Calculated properties

CuAu-I Ga₀.₅Al₀.₅As, gallium-on-aluminum antisite, in the growth that favours it most by r²SCAN with HSE06 band edges => midgap formation energy -0.01 eV
kesterite SnZnCu₂Se₄, zinc vacancy, in the growth that favours it most by r²SCAN with HSE06 band edges (remark: further charges may be stable) => midgap formation energy 1.09 eV
forsterite (Mg₂SiO₄) (space group Pnma), oxygen vacancy, site 8d at 0.16 0.53 0.28, in the growth that favours it most by r²SCAN with HSE06 band edges (remark: further charges may be stable) => midgap formation energy 1.60 eV
Zn4TeSe3 (space group P-43m), N on Se's site, in the growth that favours it most by r²SCAN+rVV10 with HSE06 band edges => midgap formation energy 1.56 eV